HSE06 gives Tl4ICl3 [Cm] (remark: doubtful: it includes the strain energy of another functional's geometry) a mixing energy relative to TlI and TlCl in the Cmcm structure of 23.48 meV/atom.
r2SCAN+U predicts that NiGeTeO6 [P-31c] has a r.m.s. amplitude of thermal vibration of Ni along the c-axis at T = 298 K of 0.071 Å, an rms vibrational amplitude of nickel in a direction perpendicular to c at 298 K of 0.069 Å, a r.m.s. amplitude of thermal vibration of Ge along the c-axis at T = 298 K of 0.067 Å, an rms vibrational amplitude of germanium in a direction perpendicular to c at 298 K of 0.053 Å, a r.m.s. amplitude of thermal vibration of Te along the c-axis at T = 298 K of 0.060 Å and an rms vibrational amplitude of tellurium in a direction perpendicular to c at 298 K of 0.049 Å.
r2SCAN+rVV10 predicts that C7H15NO4 [P21] has an elastic stiffness C11 of 25.1 GPa, an elastic stiffness C12 of 17.4 GPa, an elastic stiffness C13 of 12.8 GPa, an elastic stiffness C22 of 29.1 GPa, an elastic stiffness C23 of 17.9 GPa and an elastic stiffness C33 of 33.9 GPa.
r2SCAN+rVV10 predicts that C11H8N4O7 [P-1] has a cell volume per atom of 10 Å³/atom.
r2SCAN gives Hf2ZrCo2Si3 [Cmcm] a hyperbolic window width ΔE of 0.00 eV, a CIE 1976 a,b chroma of 2, a CIE L* of 74, a redness (a*) of 2, a CIE b* of 2 and a lowest of the three principal plasma energies of 2.14 eV.
r2SCAN+rVV10 gives HfZrSnO5 [Pnma] a net magnetic moment μ of 0.0 Bohr magnetons per atom.
r2SCAN predicts that proustite silver orthothioarsenite has an energy spacing of the two uppermost valence bands of 1.18 eV.
r2SCAN+rVV10 gives the (10-2) surface plane of ammonium metaarsenite [P21/c] (H termination above N, from the bulk band edges) a CBM depth below vacuum of 0.9 eV.